Bi1 La6 Sb5 (C2/m) was studied in r2SCAN+rVV10, where its DOS at the Fermi level equals 0.071 per eV per atom.
Sc8NSe3S3 (R-3m) was studied in r2SCAN, where its DOS at the Fermi level equals 0.40 per eV per atom.
Within r2SCAN, B1 Pd6 Sc2 (P4/mmm) is found to have a DOS at the Fermi level of 0.46 per eV per atom.
Au3 La2 Y2 (I2_13) was studied in r2SCAN, where its DOS at the Fermi level equals 0.99 per eV per atom.
Within r2SCAN, Ba1 In3 La5 (P-62m) is found to have a DOS at the Fermi level of 0.65 per eV per atom.
Within r2SCAN, In1 Mg4 Sn3 (Pmmm) is found to have a DOS at the Fermi level of 0.37 per eV per atom.
Fe2 Pt9 W1 (P4/mmm) was studied in r2SCAN, where its DOS at the Fermi level equals 0.67 per eV per atom.
Within r2SCAN, Al4 Cu1 Ni15 (P4/mmm) is found to have a DOS at the Fermi level of 0.61 per eV per atom.
Within r2SCAN, Pd2 Y1 Zn1 (Pmmn) is found to have a DOS at the Fermi level of 0.37 per eV per atom.
Within r2SCAN, Ga1 Pd4 Sn2 Sr1 (R-3m) is found to have a DOS at the Fermi level of 0.42 per eV per atom.
Within r2SCAN, Ir3 Y5 (P4/ncc) is found to have a DOS at the Fermi level of 0.64 per eV per atom.
LaRh2Ga9 (P6/mmm) was studied in r2SCAN, where its DOS at the Fermi level equals 0.41 per eV per atom.
Within r2SCAN, Ga1 La4 Ni3 (Pmm2) is found to have a DOS at the Fermi level of 0.76 per eV per atom.
Co4 Sn4 Sr3 (I-43m) was studied in r2SCAN, where its DOS at the Fermi level equals 0.47 per eV per atom.
Cu1 K1 Mn1 S1 Se2 (Cmcm) was studied in r2SCAN, where its DOS at the Fermi level equals 0.34 per eV per atom.
Sr2SnN2 (Cmce) was studied in r2SCAN, where its DOS at the Fermi level equals 0.048 per eV per atom.
Within r2SCAN, ordered Hf0.5Ti0.5Al3 (P4/mmm) is found to have a DOS at the Fermi level of 0.47 per eV per atom.
Ga2 Ru1 Sr2 (C2/m) was studied in r2SCAN, where its DOS at the Fermi level equals 0.67 per eV per atom.
B6 Mo1 V2 (P6/mmm) was studied in r2SCAN, where its DOS at the Fermi level equals 0.36 per eV per atom.
Sc4PS3 (Cmmm) was studied in r2SCAN, where its DOS at the Fermi level equals 0.45 per eV per atom.
Within r2SCAN, Cd1 Lu1 Sn1 (I4/mmm) is found to have a DOS at the Fermi level of 0.26 per eV per atom.
Ag1 Cl6 Pb2 (P4_2/mnm) was studied in r2SCAN+rVV10, where its DOS at the Fermi level equals 0.61 per eV per atom.
Within r2SCAN, Bi1 Ni1 Zn1 (P2_1/m) is found to have a DOS at the Fermi level of 0.32 per eV per atom.
Within r2SCAN, Nb1 Pd1 Ta1 (I4mm) is found to have a DOS at the Fermi level of 0.85 per eV per atom.